Simulation summary

KNdGeS4 in P2_1
functional: r2SCAN+rVV10 and r2SCAN
elastic constant C46: -0.2 GPa